According to r²SCAN, orthorhombic Ce3Pb5Sn2 in Cmmm has an energy above hull of 0.0 meV/atom, a cohesive energy of 3.83 eV/atom, a states at Fermi level of 0.55 per eV per atom, an unenhanced Sommerfeld coefficient of 13.0 mJ/(mol K²), a density of 9.56 g/cm³ and a formation energy with spin-orbit coupling of -0.603 eV/atom. At the r²SCAN level, cubic MgTaMn4 in F-43m shows an energy above hull of 136 meV/atom, a cohesive energy of 3.67 eV/atom, a states at Fermi level of 0.52 per eV per atom, an unenhanced Sommerfeld coefficient of 7.32 mJ/(mol K²), a density of 8.29 g/cm³ and a formation energy with spin-orbit coupling of 0.089 eV/atom. At the r2SCAN+rVV10 level, monoclinic K2U2HfSe6 in C2/m shows an energy above hull of 20 meV/atom, a cohesive energy of 4.93 eV/atom, a states at Fermi level of 0.05 per eV per atom, an unenhanced Sommerfeld coefficient of 1.2 mJ/(mol K²), a density of 5.94 g/cm³ and a formation energy with spin-orbit coupling of -1.574 eV/atom. According to r²SCAN, triclinic Ag5Al2 in P-1 has an energy above hull of 26 meV/atom, a cohesive energy of 3.11 eV/atom, a states at Fermi level of 0.25 per eV per atom, an unenhanced Sommerfeld coefficient of 4.13 mJ/(mol K²) and a density of 8.48 g/cm³. According to r²SCAN, rhombohedral YPt4GaAl2 in R-3m has an energy above hull of 86 meV/atom, a cohesive energy of 5.66 eV/atom, a states at Fermi level of 0.20 per eV per atom, an unenhanced Sommerfeld coefficient of 3.84 mJ/(mol K²), a density of 12.19 g/cm³ and a formation energy with spin-orbit coupling of -1.018 eV/atom. According to r²SCAN, hexagonal HfNi5 in P6/mmm has an energy above hull of 68 meV/atom, a cohesive energy of 5.20 eV/atom, a states at Fermi level of 0.78 per eV per atom, an unenhanced Sommerfeld coefficient of 11.10 mJ/(mol K²), a density of 10.57 g/cm³ and a formation energy with spin-orbit coupling of -0.266 eV/atom. At the r²SCAN level, monoclinic Hf5Zr2N2 in C2/m shows an energy above hull of 99 meV/atom, a cohesive energy of 6.70 eV/atom, a states at Fermi level of 0.86 per eV per atom, an unenhanced Sommerfeld coefficient of 18.27 mJ/(mol K²), a density of 11.2 g/cm³ and a formation energy with spin-orbit coupling of -0.838 eV/atom. According to r²SCAN, tetragonal ScCr2Ga4 in I4/mmm has an energy above hull of 29 meV/atom, a cohesive energy of 3.50 eV/atom, a states at Fermi level of 0.32 per eV per atom, an unenhanced Sommerfeld coefficient of 5.32 mJ/(mol K²) and a density of 6.42 g/cm³.